DFT results

With r2SCAN+rVV10, we obtain for GaTeF in Cmce, no. 64 a net spin moment of 0.00 Bohr magnetons per atom.
With HSE06 hybrid DFT, we obtain for LiSiS in P3̄m1, no. 164 a calculated VBM–CBM gap of 1.52 eV.